Simulation summary

Compound  Space group  Functional  Result
breithauptite (NiSb)  P63/mmc  PBEsol  unit cell volume 67.37 Å³; number of atoms in the cell 4; volume per atom 16.84 Å³
TiTaAlC  P-6m2, hexagonal  r2SCAN  cell volume (8 atoms) 112.0 Å³; volume per atom 14.00 Å³
SrTeO4  Pbcn  r²SCAN+rVV10  cell volume V (Z = 4) 365.0 Å³
PtAuSn4  P4/mmm  r²SCAN+SOC  cell volume 143.2 Å³; number of atoms in the cell 6
BaSrTi₂O₆  Fm-3m, cubic  AM05  unit cell volume (40 atoms) 492.0 Å³; volume per atom 12.30 Å³
ScTiTaO₆  P-31c, trigonal  r2SCAN  cell volume V 206.1 Å³; number of formula units Z 2; volume per atom 11.45 Å³
LaSiO  R-3m, rhombohedral  r²SCANh  unit cell volume (hexagonal axes, 18 atoms) 361.6 Å³; volume per atom 20.09 Å³
Ti₂IClBr₄  Pm, monoclinic  rVV10  unit cell volume 231.9 Å³; number of formula units Z 1
CoGe₂  Pnnm, orthorhombic  PET-OMat-S (machine-learned potential)  unit cell volume (Z = 2) 92.72 Å³; volume per atom 15.45 Å³
VMo₃O₆  R-3, rhombohedral  r²SCAN+U  cell volume (hexagonal axes) 691.8 Å³; number of formula units Z 6
Nb2Cr3Fe  R-3m  PBEsol  cell volume V (hexagonal axes, 18 atoms) 237.4 Å³
Hf₂Zr₄C₃N₃  C2/m, monoclinic  PBE  conventional cell volume (24 atoms) 298.9 Å³